{"formula": "Co₈Ni₁₃B₆Sb₂", "sg": "Fm3̄m, no. 225", "xc": "r2SCAN", "conventional cell volume (116 atoms) [Å³]": 1150}
{"formula": "moganite (silicon(IV) oxide)", "sg": "C2/c, no. 15", "xc": "r2SCAN", "unit cell volume (36 atoms) [Å³]": 455.7}
{"formula": "Co₂Al₂SiGe", "sg": "Imma, no. 74", "xc": "MACE-MPA-0 (machine-learned potential)", "cell volume [Å³]": 330.5, "number of formula units Z": 4, "volume per atom [Å³]": 13.77}
{"formula": "silver bismuth hafnium selenide (Ag₁₈Bi₅HfSe₁₈)", "sg": "P1, no. 1", "xc": "r2SCAN+rVV10", "conventional cell volume (Z = 1) [Å³]": 984.5}
{"formula": "IrVO4", "sg": "I41md", "xc": "r2SCAN", "unit cell volume [Å³]": 246.5, "number of formula units Z": 4, "volume per atom [Å³]": 10.27}
{"formula": "Cd₃S₂Te", "sg": "P6₃mc, no. 186", "xc": "Stillinger-Weber (force field)", "volume of the conventional unit cell [Å³]": 331.1, "number of formula units Z": 2}
{"formula": "IrPtB", "sg": "P-3m1", "xc": "r2SCAN", "cell volume [Å³]": 73.44, "number of formula units Z": 2}
{"formula": "zinc niobium boride (ZnNb₂B₆)", "sg": "P6/mmm, no. 191", "xc": "HSE06", "unit cell volume [Å³]": 81.45, "number of formula units Z": 1}